Calculated properties

Crystal, Space group, Functional, Result
CuCd2GaTe4, I-42m, HSE06+D3, cell volume V (16 atoms) 475.5 Å³
Mn, P6₃/mmc, MS0, cell volume V 40.88 Å³; number of atoms in the cell 4
HgBe₄STe₄, R3m, SOGGA, "cell volume V (hexagonal axes, 30 atoms) 671.0 Å³; volume per atom 22.37 Å³"
Cs2POF5, I4mm, MS-PBEl, cell volume V (18 atoms) 386.1 Å³
TaNb3As2P2, Cm, PET-OMAD-S (machine-learned potential), cell volume V 261.7 Å³; number of atoms in the cell 16
K₄Pr₂TeSe₂S₄, P2, r2SCAN, cell volume V (13 atoms) 389.2 Å³
OsTe2, Pa-3, MS2, cell volume V 259.1 Å³; number of formula units Z 4
RbB₂F₇, C2, r2SCAN+rVV10, cell volume V (20 atoms) 301.2 Å³
Cs₃Ga₁₃As₁₀, R3̄, r2SCAN+rVV10, cell volume V (hexagonal axes) 3777 Å³; number of atoms in the cell 156
HfTi₃Mo₂Ge₄, Amm2, PET-OMat-S (machine-learned potential), cell volume V (20 atoms) 325.3 Å³; volume per atom 16.26 Å³
Nb₄VSi, P4/mcc, PBE, cell volume V (12 atoms) 203.3 Å³
Nb₃W₄, Cm, PET-OMat-S (machine-learned potential), cell volume V (14 atoms) 237.4 Å³; volume per atom 16.96 Å³